According to B3LYP, tetragonal Y4BiIn3(AsO4)8 (space group I-42m) has a theoretical E_g (with SOC) of 4.31 eV, a theoretical density of 5.29 g/cm^3 and an energy relative to competing phases of 36 meV/atom.